First-principles data

Q: What does r2SCAN give for O24 P6 Sn3 W1 (R3) (absolute temperature 300 K)?
A: The median phonon group velocity (heat-carrying modes) is 2.4 km s⁻¹.

Task: estimate the r2SCAN result for Bi1 Mg1 O5 P1 (P2₁/c).
Answer: clamped-ion dielectric permittivity ε(∞) 3.49, vibrational part of the static dielectric constant 9.63, refraction index 1.87, birefringence magnitude 0.104, below-bandgap Fresnel reflectance 0.092 and αe 11.0 Å³ per formula unit

Task: estimate the r2SCAN result for Ga2 Ru3 Sc2 (C2/m).
Answer: V/N 16 Å^3/atom

Q: What does r2SCAN give for Mg16InAl12 (I-43m)?
A: The ε″ (interband, 3 eV) is 6.2 and the ε″ (interband, 5 eV) is 1.1.

Task: estimate the PBEsol result for Ga1 Nb1 Pd1 (P-6m2).
Answer: Debye temperature from elastic constants 362.7 K

Task: estimate the r2SCAN result for Mg3CuAu4 (P4/mmm).
Answer: real part of the dielectric function at 633 nm -25 and imaginary permittivity ε″ at 633 nm 12

Q: What does r2SCAN give for Cl6 Cs1 Sr1 Tl1 (P312)?
A: The frequency of the lowest Γ-point optical mode (negative values denote imaginary frequencies) is 16.18 1/cm, the ε∞ (isotropic average) is 2.532, the static refractive index n(0) averaged over directions is 1.591 and the birefringence n∥ − n⊥ relative to the optic axis is -0.072.

Q: What does PBEsol+DMFT at 600 K give for Nb1 O6 Ru1 Sr2 (I4/m)?
A: The DMFT magnetic-ion character of the band-edge states (lesser of the two edge values, 0 if there is no gap or a broad band defines it) is 0.00 %.